DFT results

When the point defect Ge_Sn in ordered chalcopyrite zinc tin phosphide (1 out of 10) is calculated with hybrid DFT (HSE06), the a is 5.648 angstrom, the length of lattice vector c is 11.29 angstrom, the average distance from the dopant site to its 4 nearest neighbors is 2.357 angstrom and the relative change in volume per atom is -1.206 %.
We ran DFT (r2SCAN) on W3Co5B2 in Cmmm, orthorhombic and found that its crystal density is 13.37 g cm⁻³, its energy relative to competing phases is 134 meV atom⁻¹, its cohesion energy is 6.08 eV atom⁻¹ and its Fermi-level density of states is 0.68 per eV per atom.